Pt3 Se4 Tl2 [Fmmm, orthorhombic]
functional: r2SCAN+rVV10
unit cell volume (Z = 4): 872.3 Å³

wurtzite-derived Zn2PN3
functional: r2SCAN0
unit cell volume: 247.4 Å³
number of atoms in the cell: 24

N6 Nb2 Ta3 V1 [P31m, trigonal]
functional: PET-OMAD-S (machine-learned potential)
unit cell volume: 131.9 Å³
number of atoms in the cell: 12
volume per atom: 10.99 Å³

Al1 Ga1 In2 O6 [Cm, monoclinic]
functional: MACE-MPA-0 (machine-learned potential)
unit cell volume: 250.5 Å³
number of formula units Z: 2

MoO3 [Pc]
functional: r2SCAN
unit cell volume (16 atoms): 214.1 Å³
volume per atom: 13.38 Å³

Nb1 Si1 W1 [P-62m, hexagonal]
functional: PET-OMat-S (machine-learned potential)
unit cell volume (Z = 3): 141.0 Å³
volume per atom: 15.67 Å³

Ag1 F6 Lu1 Pb1 [P-6, hexagonal]
functional: HSE06
unit cell volume (9 atoms): 124.5 Å³

cubic pyrochlore yttrium digermanate
functional: r2SCAN
unit cell volume: 975.0 Å³
number of atoms in the cell: 88

Bi1 Mg2 Sb1 Sr1 [P3m1, trigonal]
functional: r2SCAN
unit cell volume (5 atoms): 156.0 Å³
volume per atom: 31.20 Å³

C3H4N4O [P2_1/c, monoclinic]
functional: r2SCAN+rVV10
unit cell volume: 416.2 Å³
number of atoms in the cell: 48

Ag1 Co2 Nb1 Ni2 [Imm2, orthorhombic]
functional: PBEsol
unit cell volume (Z = 2): 146.0 Å³

MnGa2S4 [Pna21]
functional: r2SCAN
unit cell volume: 609.6 Å³
number of atoms in the cell: 28